Simulation summary

1. TlMnH₂Cl₈ (C2/m): r²SCAN+U+rVV10 electron occupation of the 6s subshell per thallium atom 1.1, centre of gravity of the occupied Tl 6s states with respect to the top of the valence band -6.30 eV, electron occupation of the 6p subshell per thallium atom 1.3, electron occupation of the 3d subshell per manganese atom 5.1, centre of gravity of the occupied Mn 3d states with respect to the top of the valence band -3.52 eV, electron occupation of the 1s subshell per hydrogen atom 0.5
2. Na₂ZnSnS₄ (I4̄2m): r2SCAN meta-GGA calculated energy band gap 2.56 eV [experiment: Na2ZnSnS4 (tetragonal, I-4): band gap = 3.1 eV]
3. Sc₂BiO₂ (I4/mmm), with the lattice vectors of Y₂BiO₂: DFT (PBEsol) average nearest-neighbor distance 2.426 Å, mean bond length between the Sc site and its 4 nearest neighbours 2.121 Å
4. LaMn₂P₂ (I4/mmm): r2SCAN meta-GGA maximum on-site magnetic moment 3.48 Bohr magnetons, μ0M 0.00 T, absolute spin polarisation at the Fermi level 0.00 %, E(lowest non-FM order) − E(FM) -202 meV per magnetic atom
5. Ce₃AgS₆ (Cmc2₁): HSE06 hybrid DFT size of the largest magnetic moment inside any cerium atomic sphere 0.69 Bohr magnetons, size of the largest magnetic moment inside any sulfur atomic sphere 0.13 Bohr magnetons
6. Fe₈C (I4/mmm): r2SCAN meta-GGA E_f 0.05 eV atom⁻¹
7. RbAgLaBr₅ (C2/c): r²SCAN+rVV10 Vzz(La) -5.47 ×10²¹ V/m², La-site field-gradient asymmetry parameter 0.80, magnitude of e²qQ/h at the La site 27.2 MHz, highest nuclear quadrupole resonance frequency of lanthanum 5.43 MHz
8. Ag(110) on top of AlAs(110): r²SCAN+rVV10 d_min (film–substrate) 2.56 Å, dipole potential step across the interface -0.511 eV
9. NiSbF (Pmmn): r2SCAN meta-GGA bulk modulus B 101 GPa
10. MgV₂O₄ (P1̄): r²SCAN+U elastic constant C45 -3.1 GPa, elastic constant C46 3.7 GPa, elastic constant C56 2.7 GPa
11. WS3 (Pbcn): rev-vdW-DF2 calculated energy band gap 0.82 eV
12. ordered Hf₀.₅Zr₀.₅Co (Cmcm): r2SCAN meta-GGA electron occupation of the 5d subshell per hafnium atom 3.1, occupied Hf 5d band center relative to the Fermi level -2.55 eV, electron occupation of the 4d subshell per zirconium atom 3.2, occupied Zr 4d band center relative to the Fermi level -2.50 eV, electron occupation of the 3d subshell per cobalt atom 7.7, occupied Co 3d band center relative to the Fermi level -2.49 eV
13. merenskyite (palladium ditelluride), biaxial ε∥ = +1.5%, (101̄0) plane: PET-OMat-S (machine-learned potential) energy relative to the unstrained structure 2.703 meV per atom, mean in-plane normal stress in the tension-positive convention 1.112 GPa
14. CaAu₂ (Imma): r²SCAN+rVV10 ρ_calc 10.96 g/cc, ΔE vs. competing phases -21 meV per atom, cohesive energy of the solid 4.00 eV atom⁻¹, electronic DOS g(EF) 0.30 per eV per atom
15. RbYO₂ (R3̄m), Y-site Zr: r²SCAN with HSE06 band edges (remark: further charges may be stable) emission linewidth at room temperature for hole capture by the 0 charge state 0.62 eV
16. stibiocolumbite (NbSbO₄), Sb-site Sn: r²SCAN with HSE06 band edges (remark: further charges may be stable) PL FWHM (300 K, electron capture, initial charge 0) 0.63 eV